Computed values

When K6MgH8 (Fm-3m) is calculated with DFT (r2SCAN), the Mg–H nearest-neighbor distance is 2.09 angstrom and the K–H nearest-neighbor distance is 2.70 angstrom. When BTaW (Cmcm, orthorhombic) is calculated with DFT (r2SCAN), the closest B–B contact distance is 1.90 angstrom, the Ta–B nearest-neighbor distance is 2.39 angstrom and the W–B nearest-neighbor distance is 2.46 angstrom. We ran DFT (r2SCAN) on Y4CoRu (C2/c) and found that its Y–Co nearest-neighbor distance is 2.77 angstrom and its Y–Ru nearest-neighbor distance is 2.81 angstrom. We ran DFT (r2SCAN) on Ca2Ru7O18 (P-1) and found that its Ru–O nearest-neighbor distance is 1.81 angstrom and its Ca–O nearest-neighbor distance is 2.36 angstrom. We ran DFT (r2SCAN) on IrLa8Pt2Ru (P2/m, monoclinic) and found that its La–Ru nearest-neighbor distance is 2.83 angstrom, its La–Ir nearest-neighbor distance is 2.87 angstrom and its La–Pt nearest-neighbor distance is 2.89 angstrom. When Rb3HgF6 (P21/c) is calculated with DFT (r2SCAN), the Hg–F nearest-neighbor distance is 2.09 angstrom and the Rb–F nearest-neighbor distance is 2.69 angstrom. We ran DFT (r2SCAN) on CGeLaMn2 (Cmcm, orthorhombic) and found that its Mn–C nearest-neighbor distance is 1.93 angstrom, its Mn–Ge nearest-neighbor distance is 2.57 angstrom and its La–C nearest-neighbor distance is 2.76 angstrom. We ran r2SCAN+U on CuO (I4/m, tetragonal) and found that its Cu–O nearest-neighbor distance is 1.95 angstrom. We ran DFT (r2SCAN) on LaMn2Si2Y (P4mm, tetragonal) and found that its Mn–Si nearest-neighbor distance is 2.55 angstrom, its Y–Si nearest-neighbor distance is 3.04 angstrom and its La–Si nearest-neighbor distance is 3.09 angstrom. When C12H8N2O4S3 (P21212) is calculated with r2SCAN+rVV10, the C–H nearest-neighbor distance is 1.08 angstrom, the O–N nearest-neighbor distance is 1.23 angstrom, the closest C–C contact distance is 1.38 angstrom, the C–S nearest-neighbor distance is 1.78 angstrom and the closest S–S contact distance is 2.07 angstrom. When CoPt2 (I4/mmm) is calculated with DFT (r2SCAN), the Co–Pt nearest-neighbor distance is 2.63 angstrom. When B5K2O12SrV (P2_1, monoclinic) is calculated with DFT (r2SCAN), the B–O nearest-neighbor distance is 1.34 angstrom, the V–O nearest-neighbor distance is 1.65 angstrom, the Sr–O nearest-neighbor distance is 2.48 angstrom and the K–O nearest-neighbor distance is 2.55 angstrom.